First-principles data

crystal & symmetry & method & result \\
\hline
Np2O2S & P-3m1 & r2SCAN meta-GGA & number of electrons in occupied 6d states per Np atom 1.4; VBM-referenced center of mass of the occupied Np 6d partial DOS -4.82 eV; number of electrons in occupied 5f states per Np atom 4.1; VBM-referenced center of mass of the occupied Np 5f partial DOS -0.47 eV; number of electrons in occupied 2p states per O atom 4.7; VBM-referenced center of mass of the occupied O 2p partial DOS -4.98 eV \\
TiSiTe$_6$ & C2/m, #12 & r2SCAN+rVV10 & compression modulus 26 GPa \\